[r2SCAN+SOC] C24H32N8O6S2 (#2): valence spin splitting = 0.00 meV, valence spin splitting coefficient α = 0.00 eV Å, conduction spin splitting = 0.00 meV, conduction spin splitting coefficient α = 0.00 eV Å
[a hydrogen-like model (on r2SCAN+rVV10's band mass)] ordered InAs0.75P0.25 (#25), sodium at an interstitial site (remark: a hydrogen-like estimate): defect's donor level, below the conduction-band bottom = 0.00 eV, defect's deepest level, from the nearer band edge = 0.00 eV